First-principles data

[r²SCAN+rVV10] InGa4Sb5 (Imm2): magnetic moment = 0.00 μB/formula unit